At the isotropic Eliashberg theory in r²SCAN level, Sc₄S₃ in Cmmm, no. 65 shows a Tc (isotropic Migdal–Eliashberg) of 0.1 K.

At the isotropic Eliashberg theory in r²SCAN level, Ba₉O₈ in I4/mmm, no. 139 (spin-orbit: if heavy) shows a Tc (isotropic Migdal–Eliashberg) of 0.0 K.